formula & symmetry & method & result \\
\hline
Pb$_2$ZrTiO$_6$ & R3m, no. 160 & DFT-PBEsol & cell volume (hexagonal axes) 399.3 Å³; number of atoms in the cell 30 \\
P-Cu$_2$WS$_4$ & - & PET-OMAD-S+D3(BJ) (machine-learned potential) & cell volume 136.7 Å³; number of atoms in the cell 7 \\
Mg$_2$HgTe$_3$ & I$\bar{4}$m2, no. 119 & r2SCAN+rVV10 & volume of the conventional unit cell (12 atoms) 406.0 Å³ \\
Sc$_3$GaO & P6$_3$/mmc, no. 194 & r2SCAN+D3(BJ) & unit cell volume (10 atoms) 162.8 Å³ \\